Calculated properties

Compound, Symmetry, Functional, Result
phi-AgIn2, -, r2SCAN+SOC, conventional cell volume 268.4 Å³; number of formula units Z 4
CaScFe2Si2C, Cm, r²SCAN, volume of the unit cell (Z = 2) 207.5 Å³
BaAgF5, C2/c, r²SCAN, cell volume 427.6 Å³; number of atoms in the cell 28; volume per atom 15.27 Å³
Pb4ZnS4Se, R3m, r2SCAN+rVV10, unit cell volume (hexagonal axes) 928.1 Å³; number of atoms in the cell 30; volume per atom 30.94 Å³
ScGaN2, R-3m, GGA-PBEsol, unit cell volume (hexagonal axes) 124.1 Å³; number of formula units Z 3; volume per atom 10.34 Å³
SrHf15O31, P1, r²SCAN, unit-cell volume 564.5 Å³; number of formula units Z 1
CdHg4SeTe4, Imm2, PET-OMat-S (machine-learned potential), volume of the conventional unit cell 709.9 Å³; number of atoms in the cell 20
zircon-type GdVO4, -, HSE, cell volume 329.8 Å³; number of formula units Z 4
intermetallic Li2MgTl, Fm-3m, GGA-PBEsol, cell volume (Z = 4) 296.5 Å³; volume per atom 18.53 Å³
BiTi6S13F, R3, HSE06+D3, "unit cell volume (hexagonal axes, Z = 3) 1307 Å³; volume per atom 20.75 Å³"
ordered W0.75Mo0.25C, Amm2, HSE, unit-cell volume (16 atoms) 163.9 Å³; volume per atom 10.25 Å³
rubidium barium phosphide (RbBaP), P4/nmm, HSE, unit-cell volume (6 atoms) 251.2 Å³; volume per atom 41.87 Å³
PtZrP2, P4/nmm, GGA-PBEsol, cell volume V 125.8 Å³; number of atoms in the cell 8
NbIr3, R-3m, r²SCAN, conventional cell volume (hexagonal axes) 177.9 Å³; number of atoms in the cell 12
cerium nickel nitride (Ce2NiN3), Immm, r²SCAN, unit cell volume 158.3 Å³; number of atoms in the cell 12
Mg4Te3Se, P63mc, GGA-PBEsol, unit-cell volume 503.1 Å³; number of formula units Z 2
Ti4GeSi, P4/mcc, r²SCAN, cell volume 189.4 Å³; number of formula units Z 2
Li2CaOTe, P4/mmm, r²SCAN, volume of the conventional unit cell 87.30 Å³; number of formula units Z 1
scandium zirconium nickel silicide (Sc2ZrNi4Si4), Immm, r²SCAN, volume of the unit cell (Z = 2) 308.7 Å³; volume per atom 14.03 Å³
copper palladium oxide (CuPd3O4), Pnnm, r2SCAN+U, unit cell volume (Z = 2) 193.1 Å³
intermetallic PtMg3, Pm-3m, HSE, cell volume (4 atoms) 71.01 Å³; volume per atom 17.75 Å³
intermetallic La3Ga3Al, C2/m, r2SCAN+rVV10, unit cell volume (Z = 4) 718.8 Å³; volume per atom 25.67 Å³
AgAuCdSiS4, I-4, HSE, volume of the conventional unit cell (Z = 2) 355.2 Å³
α-Zn2SiO4, -, PBE0, "cell volume (hexagonal axes, 126 atoms) 1576 Å³; volume per atom 12.51 Å³"
NaLiAs2F12, R-3m, PET-MAD-S 1.6 (machine-learned potential), conventional cell volume (hexagonal axes) 699.2 Å³; number of formula units Z 3
yttrium zirconium oxide (Y2ZrO5), Pnma, r²SCAN, conventional cell volume (Z = 4) 377.3 Å³; volume per atom 11.79 Å³
magnesium indium gallium telluride (MgInGaTe4), I-4, r2SCAN+rVV10, conventional cell volume (Z = 2) 465.6 Å³
vanadium hafnium tantalum carbide (VHfTaC3), Imm2, GGA-PBEsol, volume of the conventional unit cell (Z = 2) 128.1 Å³; volume per atom 10.68 Å³
Y4Sb3Se, Pmm2, r²SCAN, cell volume V 234.9 Å³; number of formula units Z 1; volume per atom 29.36 Å³
lanthanum aluminum oxide (LaAlO3), Imma, SCAN+rVV10, unit cell volume (20 atoms) 215.9 Å³
tungsten nitride (WN), P63mc, GGA-PBE, volume of the unit cell (Z = 8) 165.3 Å³
Co4Ni, P4/mmm, r²SCAN, cell volume 108.8 Å³; number of formula units Z 2